Calculated properties

DFT-r2SCAN gives SnRu2Sc3Rb [I4/mmm] a total spin moment of 0.00 μB/formula unit. DFT-r2SCAN gives FeSi [P21/c] (remark: other calculations of this phase find no net moment) a M_tot per f.u. of 0.96 Bohr magnetons. DFT-PBE predicts that epsilon-Mn4N (remark: doubtful) has a magnetic moment of 1.40 μB/formula unit. DFT-r2SCAN predicts that Al4ThHo [P6/mmm] (remark: 4f moments left out) has a magnetic moment of 0.00 μB/formula unit. r2SCAN+D4 gives alpha-AlO2H a magnetic moment of 0.00 μB per formula unit. DFT-PBE predicts that Al15AuFe4La5 [I4mm] has a magnetic moment of 0.00 μB per formula unit. DFT-PBEsol predicts that Nb2TiVO8 [Cmmm] (remark: another spin order may be lower) has a magnetic moment of 2.50 μB per formula unit. DFT-PBEsol gives GaCoFeV [P4/nmm] (remark: another spin order may be lower) a total magnetic moment per formula unit of 0.97 μB.